Simulation summary

crystal & space group & functional & result \\
\hline
Cu6Zn3Ga & P21/m & r²SCAN & unit cell volume (20 atoms) 247.0 Å³ \\
monoclinic W$_{2}$O$_{3}$Br$_{4}$ & C2/m, monoclinic & rev-vdW-DF2 & unit cell volume 826.7 Å³; number of atoms in the cell 36 \\